HSE06 gives NaTl₂AgF₈ (I4̄m2) a computed lowest direct bandgap of 1.08 eV, a computed SOC-corrected band gap of 0.94 eV and a computed smallest same-k valence-to-conduction gap with SOC of 0.96 eV.
When TaSi2 (P6222) is measured, the band gap is 0 eV (a metal, no gap). HSE06 gives tantalum disilicide (Pnma) a computed bandgap energy of 0.00 eV.